DFT results

Within DFT (r2SCAN), a (100) slab of tetragonal Ni$_{3}$Pt$_{5}$ [P4/mmm] (top layer NiPt$_{3}$, then Ni$_{2}$Pt$_{2}$) is found to have an electron work function of 4.77 eV.

Within DFT (r2SCAN), tetragonal Pt$_{5}$SiAs [P4/mmm] is found to have a L* value of 85, a color coordinate a* of -4, a color parameter b* of 3 and a C*$_{ab}$ of 5.

An interstitial Cl atom in non-crystalline Te–O (33.3 at.% Te and 66.7 at.% O) was studied in hybrid DFT (HSE06) (remark: this method missed its lab check; a learned potential made the glass; only 2 of 6 sites gave a value), where its site-to-site standard deviation of the vertical transition level (+1 → 0) relative to the valence band maximum equals 0.06 eV.

S vacancy in Bi3In5S12 [C2/m] (site 4i at 0.19 0 0.35, in the growth that favours it most) was studied in r²SCAN with HSE06 band edges (remark: further charges may be stable), where its defect formation enthalpy with the Fermi energy at midgap equals -0.21 eV.